Within r2SCAN+U, a V_Ca (q = 0) center in orthorhombic CaMoO₃ (Ca-rich conditions) is found to have a change of net moment of 2 μB. Within r²SCAN, a V_Te (q = 0) center in arsenopyrite-type RuSbTe (Te-rich conditions) is found to have a change of net moment of 0.0 μB. Within r2SCAN+rVV10, a neutral Ti vacancy in TiS3 (space group P21/m) (Ti-rich) (remark: ends as S on Ti's site beside a vacancy of S) is found to have a change of net moment of 0.0 μB. Within r2SCAN+U, a V_O (q = 0) center in Sr₅Mn₅O₁₃ (space group P4/m, #83) (1c site (0.5, 0.5, 0), under O-rich conditions) is found to have a change of net moment of 0.0 μB. Within r²SCAN, a V_Mg (q = 0) center in Bi₂Mg₄O₉ (space group P3̄c1, #165) (4d site at (1/3, 2/3, 0.31), Mg-rich limit) is found to have a change of net moment of 0.0 μB.